Computed values

Pt(001) on BeAl2O4(100) was studied in r²SCAN+rVV10 (remark: this method failed a lab check: a work of adhesion's change between two substrates), where its work of interfacial separation per unit area equals 1.83 J/m2, its adhesion energy Wad (capped at twice the metal's surface energy) equals 1.83 J/m2 and its equilibrium contact angle equals 106 degrees. Within r²SCAN+rVV10, a Hf2Si(101)/TmMg(100) stack is found to have an interface separation energy of 2.73 J/m2, a shortest distance across the interface of 2.77 Å and a ΔΦ (Hf2Si relative to TmMg) of 0.34 eV. Within r²SCAN+rVV10, a Pt3Te4(0001)/Ni(100) stack, fit 2 is found to have an interface separation energy of 2.11 J/m2, a shortest distance across the interface of 2.36 Å and a ΔΦ (Pt3Te4 relative to Ni) of -0.253 eV. Within r²SCAN+rVV10, Pnnm FeSe2(010) on Pnma Sr2Ge(100) is found to have an interface separation energy of 2.07 J/m2, a shortest distance across the interface of 2.53 Å and an interface dipole barrier of 3.14 eV. Within r²SCAN+rVV10, a Mo(110)/Ti5Te4(100) stack is found to have an interface separation energy of 1.52 J/m2, a shortest distance across the interface of 2.65 Å and a ΔΦ (Mo relative to Ti5Te4) of 0.864 eV. Within r²SCAN+rVV10, a Li3NbO4(100)/BaSnO3(100) stack is found to have an interface separation energy of 1.94 J/m2, a shortest distance across the interface of 2.02 Å and an interface dipole barrier of -0.152 eV. Within r²SCAN+rVV10, Fd-3m ZnGa2O4(100) on P42/nmc HfO2(001) is found to have an interface separation energy of 2.50 J/m2, a shortest distance across the interface of 1.90 Å and an interface dipole barrier of 0.606 eV. I4/mmm MoSi2(001) on F-43m AlP(110) was studied in r²SCAN+rVV10 (remark: this method failed a lab check: work of separation), where its interface separation energy equals 1.62 J/m2. Within r²SCAN+rVV10, a cubic La2O3(110)/YScO3(001) stack is found to have an interface separation energy of 1.76 J/m2, a shortest distance across the interface of 2.11 Å and an interface dipole barrier of -1.71 eV. Within r²SCAN+rVV10, a Ca3BiN(110)/SrAs(10-10) stack is found to have an interface separation energy of 1.09 J/m2, a shortest distance across the interface of 2.91 Å and an interface dipole barrier of -0.364 eV. an YB2(10-11)/V(110) stack was studied in r²SCAN+rVV10, where its interface separation energy equals 4.30 J/m2, its shortest distance across the interface equals 2.17 Å and its ΔΦ (YB2 relative to V) equals -0.84 eV. a Nb5B6(010)/VN(100) stack was studied in r²SCAN+rVV10, where its interface separation energy equals 3.24 J/m2, its shortest distance across the interface equals 2.13 Å and its ΔΦ (Nb5B6 relative to VN) equals 0.27 eV. P42/mnm RuO2(100) on I4/mmm TiAl3(112) was studied in r²SCAN+rVV10, where its interface separation energy equals 5.25 J/m2, its shortest distance across the interface equals 1.77 Å and its ΔΦ (RuO2 relative to TiAl3) equals 1.57 eV. Within r²SCAN+rVV10, Au(001) on α-silicon nitride-type Si3N4(0001) (remark: this method failed its lab check) is found to have a work of interfacial separation per unit area of 1.13 J/m2, an adhesion energy Wad (capped at twice the metal's surface energy) of 1.13 J/m2 and an equilibrium contact angle of 101 degrees. Within r²SCAN+rVV10, a CaTiO3(010)/tetragonal ZrO2(100) stack is found to have an interface separation energy of 1.87 J/m2, a shortest distance across the interface of 1.88 Å and an interface dipole barrier of 1.07 eV. Within r²SCAN+rVV10, an Yb(100)/BaO(100) stack (remark: this method failed a lab check: work of separation) is found to have an interface separation energy of 1.32 J/m2.